DFT results

[DFT-r2SCAN] CoNi2B3 [Cmcm, orthorhombic]: E_f = -0.25 eV/atom
[DFT-r2SCAN] NiRhTe4 [C2/m, monoclinic]: E_f = -0.34 eV/atom
[DFT-r2SCAN] FePd14Al [P4/mmm, tetragonal]: E_f = -0.21 eV/atom
[DFT-r2SCAN] ZrAgInGa [Pmmm]: E_f = -0.35 eV/atom
[DFT-r2SCAN] CaZr4Ir5 [P4/mmm, tetragonal]: E_f = -0.81 eV/atom
[DFT-r2SCAN] Pd6B [P-3m1], no spin: E_f = -0.12 eV/atom
[DFT-HSE06] SrCa2N2 [P-3m1]: E_f = -0.61 eV/atom
[DFT-PBEsol] BaYb2CuO5 [Pnma]: E_f = -2.47 eV/atom